First-principles data

Task: estimate the DFT-r2SCAN result for Sr3ScTi2O9 (P-3m1).
Answer: mean-field critical temperature 98 K, Weiss constant θ 98 K and bandwidth of spin-wave excitations 734 meV

Task: estimate the DFT-r2SCAN result for PtFeTa4 (P4/mcc).
Answer: mean-field critical temperature 396 K, Weiss constant θ 396 K and bandwidth of spin-wave excitations 475 meV

Task: estimate the DFT-r2SCAN result for CrBaRbH6 (F-43m).
Answer: mean-field critical temperature 5.0 K, Weiss constant θ -15 K, bandwidth of spin-wave excitations 1.7 meV and spin-wave velocity along the fastest direction 1.1 km s⁻¹

Task: estimate the DFT-r2SCAN result for SrCa3Cu2O6 (Cm).
Answer: mean-field critical temperature 481 K, Weiss constant θ -367 K, bandwidth of spin-wave excitations 488 meV and spin-wave velocity along the fastest direction 270 km s⁻¹

Task: estimate the r²SCAN+U result for PaCo2Rb2O6 (Cm).
Answer: mean-field critical temperature 52 K and Weiss constant θ -98 K

Task: estimate the r²SCAN+U result for Ti2KF7 (P2/m).
Answer: mean-field critical temperature 52 K, Weiss constant θ -50 K, bandwidth of spin-wave excitations 27 meV, spin-wave velocity along the fastest direction 15 km s⁻¹ and slowest magnon speed 2.3 km s⁻¹